First-principles data

LaW2B6 (Immm) by r2SCAN -> electrons per atom (filled shells, La 5d) 2.0, band centre from the Fermi level (filled shells, La 5d) -3.96 eV, electrons per atom (filled shells, La 4f) 0.3, band centre from the Fermi level (filled shells, La 4f) -1.71 eV, electrons per atom (filled shells, W 5d) 4.8, band centre from the Fermi level (filled shells, W 5d) -4.01 eV
Cs4Cu2BiAs (Amm2) by r2SCAN+rVV10 -> electrons per atom (filled shells, Bi 6p) 4.6, band centre from the valence band top (filled shells, Bi 6p) -1.17 eV, electrons per atom (filled shells, As 4s) 1.8, band centre from the valence band top (filled shells, As 4s) -9.86 eV, electrons per atom (filled shells, As 4p) 4.6, band centre from the valence band top (filled shells, As 4p) -1.52 eV
ZrFeIrIn (F-43m) by r2SCAN -> electrons per atom (filled shells, Zr 4d) 3.1, band centre from the Fermi level (filled shells, Zr 4d) -2.64 eV, electrons per atom (filled shells, Fe 3d) 6.7, band centre from the Fermi level (filled shells, Fe 3d) -2.43 eV, electrons per atom (filled shells, Ir 5d) 8.0, band centre from the Fermi level (filled shells, Ir 5d) -2.92 eV
U3HfSb5 (P63/mcm) by r2SCAN+rVV10 -> electrons per atom (filled shells, U 6d) 2.6, electrons per atom (filled shells, U 5f) 3.1, band centre from the Fermi level (filled shells, U 5f) -0.85 eV, electrons per atom (filled shells, Hf 5d) 3.1, band centre from the Fermi level (filled shells, Hf 5d) -2.52 eV, electrons per atom (filled shells, Sb 5s) 1.5
Sc2Fe2GeSiC (Cm) by r2SCAN -> electrons per atom (filled shells, Ge 4p) 3.2, band centre from the Fermi level (filled shells, Ge 4p) -3.42 eV, electrons per atom (filled shells, Si 3p) 3.2, band centre from the Fermi level (filled shells, Si 3p) -3.46 eV, electrons per atom (filled shells, C 2p) 3.4, band centre from the Fermi level (filled shells, C 2p) -3.72 eV
Rb6Be8O11 (P-1) by r2SCAN -> electrons per atom (filled shells, Rb 4p) 5.9, band centre from the valence band top (filled shells, Rb 4p) -9.89 eV, electrons per atom (filled shells, O 2p) 5.1, band centre from the valence band top (filled shells, O 2p) -1.99 eV
C7H7N3O (P21/c) by r2SCAN+rVV10 -> electrons per atom (filled shells, C 2p) 2.8, band centre from the valence band top (filled shells, C 2p) -4.79 eV, electrons per atom (filled shells, H 1s) 0.6, band centre from the valence band top (filled shells, H 1s) -5.55 eV, electrons per atom (filled shells, O 2p) 4.7, band centre from the valence band top (filled shells, O 2p) -3.47 eV
Ti8Ga4CN3 (P-3m1) by r2SCAN -> electrons per atom (filled shells, Ti 3d) 2.7, band centre from the Fermi level (filled shells, Ti 3d) -2.54 eV, electrons per atom (filled shells, Ga 4s) 1.2, band centre from the Fermi level (filled shells, Ga 4s) -6.24 eV, electrons per atom (filled shells, Ga 4p) 2.3, band centre from the Fermi level (filled shells, Ga 4p) -2.88 eV
IrPd3Sn4 (Pm) by r2SCAN -> electrons per atom (filled shells, Ir 5d) 8.2, band centre from the Fermi level (filled shells, Ir 5d) -2.68 eV, electrons per atom (filled shells, Pd 4d) 9.3, band centre from the Fermi level (filled shells, Pd 4d) -3.54 eV, electrons per atom (filled shells, Sn 5s) 1.4, band centre from the Fermi level (filled shells, Sn 5s) -7.66 eV
KTl2CeBr6 (P21/c) by r2SCAN+U -> electrons per atom (filled shells, Ce 4f) 1.2, band centre from the valence band top (filled shells, Ce 4f) -0.17 eV, electrons per atom (filled shells, Br 4p) 5.4, band centre from the valence band top (filled shells, Br 4p) -2.25 eV
Y3CoGa3 (C2/m) by r2SCAN -> electrons per atom (filled shells, Ga 4p) 2.5, band centre from the Fermi level (filled shells, Ga 4p) -1.93 eV
Sc2CoNiGa4 (Amm2) by r2SCAN -> electrons per atom (filled shells, Sc 3d) 1.8, band centre from the Fermi level (filled shells, Sc 3d) -1.98 eV, electrons per atom (filled shells, Co 3d) 8.0, band centre from the Fermi level (filled shells, Co 3d) -1.37 eV, electrons per atom (filled shells, Ni 3d) 8.9, band centre from the Fermi level (filled shells, Ni 3d) -2.09 eV